Computed values

We ran r2SCAN on Rh2O3(II)-type In<sub>2</sub>O<sub>3</sub> (at 600 K) and found that its cubic forces at classical thermal displacements percent of harmonic is 23, its four phonon percent of heat carrying phonons scattering is 7 and its tunnelling percent of conductivity is 11. We ran r2SCAN on La<sub>2</sub>Rh<sub>8</sub>As [Amm2] and found that its quadrupole coupling size (As) is 32.1 MHz and its highest NQR line (As) is 16.1 MHz. When the (100) facet of Cd<sub>3</sub>ZnO<sub>4</sub> [Pmn2<sub>1</sub>] (terminated by O over 2 Cd, from the bulk band edges) is calculated with r2SCAN, the surface ionization energy is 5.67 eV. When Mg<sub>2</sub>Hf<sub>2</sub>Pd [I4/mmm] is calculated with HSE06 (remark: doubtful: the k-mesh, or the interpolation on it, may be too coarse), the elastic constant C11 is 75.76 GPa and the elastic constant C12 is 95.60 GPa.